Simulation summary

At the r2SCAN+U level, monoclinic V3O4F2 in P21, monoclinic shows an energy above hull (E_hull) of 9 meV per atom and a density of 4.44 g/cm³.

At the r2SCAN level, UAuSb2 in P4/nmm shows a density of 11.4 g/cm³.

According to r2SCAN, tetragonal WPt2Cu in P4/mmm, tetragonal has an interband ε2 averaged over 800–2500 nm of 43.

According to r2SCAN, hexagonal La2PdAs2 in P63/mmc, hexagonal (at 0.5 GPa) has an electronic DOS in a window of about ±0.2 eV centered on the Fermi energy of 0.177 states/eV per atom.

At the r2SCAN level, the (100) surface of tetragonal HfNbPd in P4/nmm, tetragonal (8.5 Å slab) shows an average nearest-neighbor distance of 2.675 Å, a distance between the top and bottom atomic planes of the slab of 6.673 Å and a shortest nearest-neighbor distance of 2.599 Å.

At the r2SCAN level, monoclinic LiSrGaN2 in C2/m, monoclinic (for T = 300 K) shows a lattice thermal conductivity κL of 2.8 W/m-K, a monoisotopic lattice thermal conductivity of 2.8 W/m-K, a lattice contribution to the thermal conductivity with 100 nm grains of 2.0 W/m-K, a phonon thermal diffusivity of 1.1 mm²/s, an isochoric heat capacity per unit volume of 2.51 MJ/(m³ K) and an anharmonic phonon linewidth as a percentage of phonon frequency (weighted by heat capacity) of 2.4.

According to r2SCAN, monoclinic RbCmP4O12 in C2/c, monoclinic has a ΔHf of -2.62 eV atom⁻¹.

At the r2SCAN level, cubic RuPdP in F-43m, cubic shows a phonon energy at 50% accumulation of the 77 K electrical resistivity of 16 meV.